Calculated properties

* monoclinic Nd[B(OH)4](SO4)·2H2O [P21/m]: r2SCAN+rVV10 (remark: 4f levels left out) energy above the convex hull 4 meV/atom, volumetric mass density 3.02 g/cc
* hexagonal H3 N1 O6 Sr2 [P-62m]: DFT-r2SCAN nearest-neighbour H–O distance 0.96 angstrom, nearest-neighbour N–O distance 1.25 angstrom, nearest-neighbour Sr–O distance 2.62 angstrom
* cubic F6 Fr2 Rb1 Yb1 [Fm-3m]: DFT-r2SCAN saturation magnetic polarisation J_s 0.052 T
* CuZn3W4O16 [P2]: DFT-r2SCAN enthalpy of formation -2.0 eV/atom
* orthorhombic As1 Te1 Y1 [Pnma]: r2SCAN with spin–orbit coupling (remark: The undoped crystal's own electrons and holes change the coefficient by 10 μV/K or more up to 10²¹ per cm³ at 300 K, up to 10²¹ at 600 K and up to 10²¹ at 900 K, and the second set's often at heavier doping and lower temperature too. Those values, of which some even have their sign reversed, hang on the overlap, and on giving electrons and holes the same relaxation time. r2SCAN can close a real gap. HSE06 gives these bands no gap) b-axis electrical conductivity per relaxation time σ/τ of the undoped material at 300 K 120 ×10¹⁸ per Ω m s, b-axis electrical conductivity per relaxation time σ/τ of the undoped material at 600 K 140 ×10¹⁸ per Ω m s, b-axis electrical conductivity per relaxation time σ/τ of the undoped material at 900 K 160 ×10¹⁸ per Ω m s
* D019 Fe3Ge [P63/mmc], (21-30) facet: DFT-r2SCAN work function Φ 4.3 eV
* orthorhombic Ag1 Sr1 Te3 Y1 [Pnma]: r2SCAN+rVV10 lattice vibrational free energy at 50 K 17 meV/atom, lattice vibrational free energy at 100 K 10 meV/atom, lattice vibrational free energy at 200 K -20 meV/atom, lattice vibrational free energy at 298 K -61 meV/atom, lattice vibrational free energy at 600 K -233 meV/atom, lattice vibrational free energy at 1000 K -521 meV/atom
* rhombohedral Au6 Ba8 Sr1 [R-3]: r2SCAN+rVV10 monolayer thickness excluding van der Waals radii 7.26 angstrom, monolayer strain on release from the crystal 0.0 %, layer-to-layer distance in the crystal 11.24 angstrom, closest interlayer contact distance 4.78 angstrom